Computed values

tetragonal TiAg5 (P4/mmm), using the ZrAg5 cell parameters by HISS → average DOS within approximately ±0.2 eV of the Fermi level 0.331 states/eV per atom, spin polarisation in the vicinity of the Fermi level 6.93 %, largest local magnetic moment (spin contribution) 1.347 μ_B
monoclinic ScBiS2 (C2/c) by DFT-HSE06 → average DOS within approximately ±0.2 eV of the Fermi level 0.119 states/eV per atom